Computed values

We ran r2SCAN+rVV10 with HSE06 band edges on a rhombohedral MoS2(0001)/cubic LaAlO3(110) heterostructure and found that its valence-band edge of MoS2 above that of LaAlO3 is 2.02 eV and its conduction-band edge of MoS2 above that of LaAlO3 is -1.44 eV.
When Tl2TiS3 (P21/m) is calculated with r2SCAN+rVV10, the energy above the convex hull is 2 meV/atom, the cohesive energy per atom is 4.14 eV per atom, the density is 6.59 g/cm³ and the ΔE_f with SOC is -0.956 eV per atom.
We ran HSE06 on Sr6Ir3ZnCd2 (#8) and found that its heat of formation is -0.2 eV per atom.
When aluminum tantalate (#88) is calculated with G0W0+BSE, the lowest direct exciton binding energy is 0.593 eV, the energy of the first bright exciton is 4.864 eV and the refractive index n at 589 nm with electron-hole interaction is 2.251.
We ran r2SCAN on YbSiO3 (Pm-3m) and found that its interband ε_2 at 3 eV is 1.3 and its interband ε_2 at 5 eV is 1.1.
When Au3SbTe (#160) is calculated with r2SCAN+rVV10, the σ_abs/V for a small spherical nanoparticle in water at λ = 400–700 nm is 9.0 μm²/μm³ and the σ_abs/V for a small spherical nanoparticle in water at λ = 700–1350 nm is 1.8 μm²/μm³.
When amorphous Ge36Sb5Te40.7Se18.3 (at.%) is calculated with HSE06 (remark: a learned potential made the glass), the theoretical gap without tail states is 1.434 eV.
When antiperovskite Y3InC is calculated with r2SCAN (remark: metallic, and in good metals electrons carry most of the heat), the ratio of bulk to shear moduli (K/G) is 1.19, the longitudinal sound velocity is 5.67 km/s, the transverse wave speed c_T is 3.57 km/s, the Debye-averaged speed of sound is 3.93 km/s, the characteristic Debye temperature Θ is 407 K and the κ_min is 0.86 W/m·K.
We ran r2SCAN with spin–orbit coupling on V6PtAs (#200) and found that its V orbital moment for magnetization along the a axis is -0.002 Bohr magnetons and its V orbital moment for magnetization along the b axis is -0.006 Bohr magnetons.
We ran r2SCAN on La2Cu2Al (P4/mbm) and found that its La 5d orbital occupancy per atom is 2.3, its DOS-weighted average of E − E_F over occupied La 5d states is -2.09 eV, its La 4f orbital occupancy per atom is 0.2, its DOS-weighted average of E − E_F over occupied La 4f states is -1.48 eV, its Cu 3d orbital occupancy per atom is 9.7 and its DOS-weighted average of E − E_F over occupied Cu 3d states is -3.35 eV.
We ran r2SCAN on ScNi4Cu8 (#139) and found that its product of resistivity and electron mean free path along the least favourable axis is 13.4 ×10⁻¹⁶ Ω m².
When ordered AlP0.2As0.6Sb0.2 (#160) is calculated with r2SCAN+D3(BJ)-ATM, the conduction-band effective mass is 0.33 m0.
We ran r2SCAN on Sc5PtIn4 (#123) and found that its heat of formation is -0.7 eV per atom.
We ran r2SCAN+rVV10 on TiWS2Se2 (#8) and found that its density is 6.321 g/cm³, its ⟨d_NN⟩ is 2.444 Å, its cell length a is 12.65 Å, its cell length b is 3.290 Å, its c-axis lattice parameter is 5.779 Å and its ∠(a, c) of the conventional cell is 97.52 °.
We ran r2SCAN on CsRb2PF6 (R3) and found that its minimum optical phonon frequency ω_min at the Γ point (imaginary modes negative) is 52.17 cm^-1.
We ran r2SCAN+U+rVV10 on Na2InVBr6 (#1) and found that its electron DOS mass m_de is 3.3 m0, its N_c at 300 K is 1.5e+20 per cm³, its separation between the lowest conduction band and the next one of the same spin is 1.26 eV, its hole effective mass m_p* is 2.2 m0, its hole DOS mass m_dh is 2.5 m0 and its effective valence band density of states (300 K) is 9.9e+19 per cm³.